r2SCAN+rVV10 run on glassy SiOxNy (O:N = 10:90) (remark: a learned potential made the glass) finished: electronic dielectric constant = 3.99, static dielectric constant = 8.30